{"compound": "TiFeAl2", "space_group": "F-43m", "system": "at 300 K", "method": "r²SCAN", "cubic anharmonic force as a percentage of the harmonic force at classical thermal displacements": 13, "four-phonon percentage of the total scattering rate of heat-carrying phonons": 4, "percentage contribution of tunneling to thermal conductivity": 3}
{"compound": "SrUO4", "space_group": "R-3m", "system": "at 600 K", "method": "r²SCAN", "cubic anharmonic force as a percentage of the harmonic force at classical thermal displacements": 18, "four-phonon percentage of the total scattering rate of heat-carrying phonons": 8, "percentage contribution of tunneling to thermal conductivity": 10}
{"compound": "ilmenite-type manganese titanate", "system": "T/K = 300", "method": "r²SCAN+U", "cubic anharmonic force as a percentage of the harmonic force at classical thermal displacements": 15, "four-phonon percentage of the total scattering rate of heat-carrying phonons": 6, "percentage contribution of tunneling to thermal conductivity": 6}
{"compound": "EuTaO4 (europium orthotantalate)", "space_group": "P2/c", "system": "T/K = 300", "method": "r²SCAN", "cubic anharmonic force as a percentage of the harmonic force at classical thermal displacements": 15, "four-phonon percentage of the total scattering rate of heat-carrying phonons": 4, "percentage contribution of tunneling to thermal conductivity": 4}
{"compound": "spinel zinc thioaluminate", "system": "T/K = 600", "method": "r²SCAN", "cubic anharmonic force as a percentage of the harmonic force at classical thermal displacements": 22, "four-phonon percentage of the total scattering rate of heat-carrying phonons": 8, "percentage contribution of tunneling to thermal conductivity": 10}
{"compound": "Rh3Cr", "space_group": "Pm-3m", "system": "T/K = 600", "method": "r²SCAN", "cubic anharmonic force as a percentage of the harmonic force at classical thermal displacements": 19, "four-phonon percentage of the total scattering rate of heat-carrying phonons": 26, "percentage contribution of tunneling to thermal conductivity": 2}
{"compound": "La2Mo3O12", "space_group": "C2/c", "system": "at 300 K", "method": "r²SCAN", "cubic anharmonic force as a percentage of the harmonic force at classical thermal displacements": 14, "four-phonon percentage of the total scattering rate of heat-carrying phonons": 15, "percentage contribution of tunneling to thermal conductivity": 31}
{"compound": "BaP2", "space_group": "P21/c", "system": "at 300 K", "method": "r²SCAN+rVV10", "cubic anharmonic force as a percentage of the harmonic force at classical thermal displacements": 22, "four-phonon percentage of the total scattering rate of heat-carrying phonons": 11, "percentage contribution of tunneling to thermal conductivity": 19}
{"compound": "MnCu2SiS4", "space_group": "I-42m", "system": "T/K = 300", "method": "r²SCAN", "cubic anharmonic force as a percentage of the harmonic force at classical thermal displacements": 20, "four-phonon percentage of the total scattering rate of heat-carrying phonons": 14, "percentage contribution of tunneling to thermal conductivity": 2}
{"compound": "CaBePO4F", "space_group": "P2_1/c", "system": "T/K = 300", "method": "r²SCAN", "cubic anharmonic force as a percentage of the harmonic force at classical thermal displacements": 13, "four-phonon percentage of the total scattering rate of heat-carrying phonons": 9, "percentage contribution of tunneling to thermal conductivity": 13}
{"compound": "Cu2CdSiSe4", "space_group": "Pmn21", "system": "at 300 K", "method": "r²SCAN", "cubic anharmonic force as a percentage of the harmonic force at classical thermal displacements": 22, "four-phonon percentage of the total scattering rate of heat-carrying phonons": 14, "percentage contribution of tunneling to thermal conductivity": 4}
{"compound": "beta-gallium selenide", "space_group": "P6_3/mmc", "system": "T/K = 600", "method": "r²SCAN+rVV10", "cubic anharmonic force as a percentage of the harmonic force at classical thermal displacements": 24, "four-phonon percentage of the total scattering rate of heat-carrying phonons": 18, "percentage contribution of tunneling to thermal conductivity": 1}